| Compound | Space group | Theory | Net magnetic moment [μB/atom] |
|---|---|---|---|
| Cd₆Mg₅ | Cmmm, orthorhombic | r2SCAN | 0.00 |
| Cl₁₀PU | P-1, triclinic | r2SCAN+rVV10 | 0.08 |
| Fe₄GaSb | P-62m, hexagonal | PBEsol | 1.21 |
| Co₂CuZr₆ | Immm, orthorhombic | r2SCAN | 0.00 |